DFT results

AgCuF6 (P312), +2.4% shear strain between [11-20] and [1-100] | PET-OMat-S (machine-learned potential) | lowest zone-center optical phonon frequency (negative if imaginary) 126.8 1/cm
TiAgCu (I4mm, #107), using the ZrAgCu cell parameters | r²SCAN | lowest zone-center optical phonon frequency (negative if imaginary) 124.6 1/cm